First-principles data

LiO (lithium oxide) (P42/mmc)
functional: LDA
unit cell volume (4 atoms): 40.82 Å³
volume per atom: 10.21 Å³

LaAlO3 (P21/m)
functional: HSE06
unit cell volume: 140.2 Å³
number of formula units Z: 2

cubic perovskite RbGeI3
functional: r2SCAN
unit cell volume: 208.4 Å³
number of formula units Z: 1

Zr2GaC (R-3m)
functional: vdW-DF3-opt1
unit cell volume (hexagonal axes, Z = 3): 198.4 Å³

W5Ta2Mo2 (Immm)
functional: MACE-MPA-0 (machine-learned potential)
unit cell volume (Z = 2): 294.9 Å³

Fe2Ir3Al intermetallic (P-3m1)
functional: r2SCAN
unit cell volume (12 atoms): 161.8 Å³

Fe3Zn intermetallic (P-6m2)
functional: MACE-MPA-0 (machine-learned potential)
unit cell volume (Z = 1): 48.23 Å³
volume per atom: 12.06 Å³

Mg5InAl9Te20 (magnesium indium aluminum telluride) (I-4)
functional: r2SCAN+rVV10
unit cell volume: 2273 Å³
number of atoms in the cell: 70

Zr2NbCN2 (P3m1)
functional: PBEsol
unit cell volume (6 atoms): 69.52 Å³

Co7Ge (Pmm2)
functional: r2SCAN
unit cell volume (8 atoms): 88.08 Å³

KNa2BP2 (P42/mnm)
functional: r2SCAN+rVV10
unit cell volume (12 atoms): 300.8 Å³
volume per atom: 25.07 Å³

Al4N3As (Pmm2)
functional: PBE
unit cell volume: 103.2 Å³
number of formula units Z: 1
volume per atom: 12.90 Å³